Calculated properties

Nb12O29 (C2/m) by SevenNet-l3i5 (machine-learned potential) -> unit-cell volume (Z = 2) 1205 Å³, volume per atom 14.70 Å³
LaCo3NiB4 (P2) by DFT (PBE) -> unit cell volume (18 atoms) 194.4 Å³
LaNiAl2 (Cmcm) by DFT (r2SCAN) -> volume of the conventional unit cell (Z = 4) 317.5 Å³, volume per atom 19.84 Å³
MgPt2Zn3 (P6/mmm) by DFT (PBEsol) -> unit cell volume 95.55 Å³, number of formula units Z 1
ZrRhPdPt (Pmmm) by DFT (PBEsol) -> conventional cell volume (4 atoms) 61.79 Å³, volume per atom 15.45 Å³
TiO2 (C2) by hybrid DFT (HSE06) -> volume of the conventional unit cell (24 atoms) 461.3 Å³
epsilon-Cu3Sn (Pmmn) by DFT (PBEsol) -> unit-cell volume (8 atoms) 110.8 Å³
InBiO4 (P2/c) by SOGGA11 -> volume of the unit cell 164.5 Å³, number of formula units Z 2
wurtzite ZnS (P63mc) by DFT (PBEsol) -> unit cell volume (4 atoms) 77.08 Å³
AuCuGe2 (P-3m1) by DFT (PBE) -> volume of the conventional unit cell 72.04 Å³, number of formula units Z 1
Ca3Cu4Zn4 (I-43m) by DFT (r2SCAN) -> cell volume 415.8 Å³, number of atoms in the cell 22
Li2ScBiTe4 (P2/m) by DFT (r2SCAN) -> unit-cell volume (8 atoms) 226.0 Å³, volume per atom 28.25 Å³
Cs2LiCdF6 (Fm-3m) by MS0 -> unit cell volume (40 atoms) 665.2 Å³
ZnO (F-43m) by DFT (PBE) -> unit cell volume 99.31 Å³, number of atoms in the cell 8, volume per atom 12.41 Å³
Hf2Ni3Be14 (R3m) by DFT (r2SCAN) -> volume of the conventional unit cell (hexagonal axes, 57 atoms) 547.2 Å³
MgAgSb (F-43m) by MACE-MPA-0 (machine-learned potential) -> conventional cell volume 285.1 Å³, number of formula units Z 4, volume per atom 23.76 Å³